Computed values

A Co-for-Sn substitution (Co_Sn) in La₃CuSnSe₇ in P6₃, No. 173 (in the growth regime where the defect forms most readily) was studied in r2SCAN+rVV10 with HSE06 band edges, where its formation energy with Fermi level at valence band top (charge +1) equals 1.04 eV, its formation energy with Fermi level at valence band top (charge 0) equals 1.25 eV, its formation energy with Fermi level at valence band top (charge -1) equals 1.74 eV, its formation energy with Fermi level at valence band top (charge -2) equals 2.66 eV and its formation energy with Fermi level at valence band top (charge -3) equals 5.02 eV.

intermetallic MgScRhPd (110) in #216 (8.9 Å film) was studied in r2SCAN (remark: doubtful), where its density of states within about 0.2 eV of the Fermi level equals 0.453 states/eV per atom.

Ta2W4Mo in R-3m was studied in r2SCAN, where its shear modulus equals 124 GPa, its Young's modulus equals 324 GPa, its Poisson ratio equals 0.31, its density equals 17.3 g/cm³, its hydrostatic bulk modulus equals 279 GPa and its universal anisotropy index equals 0.17.

Within r2SCAN, LaYO$_{2}$Te in #107 is found to have a refractive indices for light polarised (across c) of 2.588 and a refractive indices for light polarised (along c) of 2.345.